{"compound": "BiGaPAs", "space_group": "Pmm2", "method": "DFT-PBEsol", "unit-cell volume [Å³]": 108.4, "number of formula units Z": 1, "volume per atom [Å³]": 27.11}
{"compound": "KF", "space_group": "Fm-3m", "method": "DFT-PBEsol", "unit-cell volume [Å³]": 149.5, "number of formula units Z": 4, "volume per atom [Å³]": 18.69}
{"compound": "rhombohedral NaFeO2", "space_group": "R3", "method": "DFT-r2SCAN", "unit-cell volume (hexagonal axes, Z = 9) [Å³]": 568.4}
{"compound": "YSe2S", "space_group": "Cmcm", "method": "r²SCAN+rVV10", "unit-cell volume [Å³]": 350.1, "number of formula units Z": 4, "volume per atom [Å³]": 21.88}
{"compound": "alpha-MoSi2", "method": "DFT-PBEsol", "unit-cell volume [Å³]": 79.88, "number of formula units Z": 2}
{"compound": "trigonal Hf3CN2", "space_group": "P-3m1", "method": "PET-OMAD-S (machine-learned potential)", "unit-cell volume (Z = 1) [Å³]": 70.03}
{"compound": "triclinic Bi3GeVMoO12", "space_group": "P1", "method": "DFT-r2SCAN", "unit-cell volume (18 atoms) [Å³]": 241.9}
{"compound": "Au3InBi2", "space_group": "I4/mmm", "method": "r²SCAN+SOC", "unit-cell volume [Å³]": 297.2, "number of atoms in the cell": 12}
{"compound": "tetragonal Zr4PdAu", "space_group": "I422", "method": "DFT-PBEsol", "unit-cell volume (12 atoms) [Å³]": 240.2}
{"compound": "trigonal Ga3Al3PSb5", "space_group": "P3m1", "method": "DFT-PBE", "unit-cell volume [Å³]": 346.2, "number of formula units Z": 1, "volume per atom [Å³]": 28.85}
{"compound": "monoclinic Si3Ge8C", "space_group": "Pm", "method": "DFT (LDA)", "unit-cell volume (Z = 1) [Å³]": 234.0, "volume per atom [Å³]": 19.50}
{"compound": "NbWCo2", "space_group": "P-3", "method": "DFT-r2SCAN", "unit-cell volume (Z = 20) [Å³]": 1123, "volume per atom [Å³]": 14.04}
{"compound": "orthorhombic Ti4NiAg", "space_group": "Cmmm", "method": "DFT-HSE06", "unit-cell volume (12 atoms) [Å³]": 189.6}
{"compound": "tetragonal Zn2SnTe4", "space_group": "I-4", "method": "r²SCAN+D3(BJ)", "unit-cell volume (14 atoms) [Å³]": 440.6, "volume per atom [Å³]": 31.47}
{"compound": "orthorhombic perovskite NaMgF3", "method": "r²SCAN+rVV10", "unit-cell volume (20 atoms) [Å³]": 219.6, "volume per atom [Å³]": 10.98}
{"compound": "tetragonal Hf4Nb3", "space_group": "I4/mmm", "method": "DFT-r2SCAN", "unit-cell volume (Z = 2) [Å³]": 284.9}